Computed values

formula & symmetry & theory & remark & result \\
\hline
Mg2CrSbO6 & P21/m & r2SCAN+U & - & modulus of the Cr atomic spin moment with SO coupling 2.45 μB; total spin magnetization with SOC 3.00 μB per formula unit \\
trigonal ordered MoTe$_{1.5}$Se$_{0.5}$ & P3m1 & r2SCAN+rVV10 & without LO-TO splitting & maximum zone-center phonon frequency (no LO-TO splitting) 318 1/cm \\
orthorhombic Rb$_{3}$TaS$_{2}$Se$_{2}$ & Fmm2 & PBEsol & - & formation energy per atom -1.17 eV per atom \\
cubic Sr$_{2}$Ir$_{2}$O$_{7}$ & Fd$\bar{3}$m & r2SCAN & - & strontium electric field gradient (V$_{zz}$) -19.6 ×10²¹ V/m²; asymmetry parameter η of the Sr EFG tensor 0.00; abs(C$_{Q}$) for Sr 145 MHz; max. NQR freq. (Sr) 24.1 MHz \\